Compound & Symmetry & Theory & Remark & Result \\
\hline
cubic Zr3NbN & Pm-3m & PET-OMat-S (machine-learned potential) & - & unit cell volume (5 atoms) 91.27 Å³; volume per atom 18.25 Å³ \\
orthorhombic Cd2ZnSe3 & Imm2 & DFT (r2SCAN) & - & unit cell volume (Z = 2) 319.9 Å³ \\
cubic TaV3Mn4Co8 & Pm-3m & DFT (r2SCAN) & - & unit cell volume (Z = 1) 195.2 Å³ \\
monoclinic C4H9NO4Se & Pc & PET-MAD-S 1.6+D3(BJ) (machine-learned potential) & - & unit cell volume (Z = 2) 364.4 Å³ \\
monoclinic ordered Ti0.75Zr0.25S0.75Se1.25 & Cm & r2SCAN+D3(BJ) & - & volume of the conventional unit cell (24 atoms) 522.1 Å³; volume per atom 21.76 Å³ \\
Np & Pnma & DFT (r2SCAN) & - & cell volume V (8 atoms) 145.4 Å³ \\
moncheite (platinum ditelluride) & - & revTPSS & - & unit-cell volume (Z = 1) 74.15 Å³; volume per atom 24.72 Å³ \\
cubic lithium hexahydridoplatinate(IV) (Li2PtH6) & Fm-3m & MACE-MPA-0+D3(BJ) (machine-learned potential) & - & cell volume V (Z = 4) 290.7 Å³ \\
hexagonal MgY2Te4 & P-6m2 & DFT (LDA) & - & conventional cell volume (Z = 1) 264.4 Å³ \\
tetragonal CaLa4N4 & I4/m & DFT (r2SCAN) & - & unit cell volume 366.1 Å³; number of atoms in the cell 18 \\
hexagonal indium metal (In) & P63/mmc & PET-OMat-S (machine-learned potential) & - & unit cell volume 110.5 Å³; number of atoms in the cell 4 \\
AgMgCl3 & R-3 & vdW-DF3-opt2 & - & volume of the conventional unit cell (hexagonal axes, 30 atoms) 657.3 Å³ \\
tetragonal V2Co3Al & P4/mmm & HSE12s & doubtful & cell volume (6 atoms) 76.12 Å³ \\
tetragonal ordered MgS0.5Se0.5 & P-4m2 & CHGNet 0.3.0 (machine-learned potential) & - & conventional cell volume (4 atoms) 100.5 Å³; volume per atom 25.11 Å³ \\
cubic HfRuSb & F-43m & DFT (LDA) & - & unit cell volume (Z = 4) 238.9 Å³ \\
trigonal AuGeAs & P3m1 & hybrid DFT (HSE06) & - & volume of the conventional unit cell (Z = 1) 57.42 Å³ \\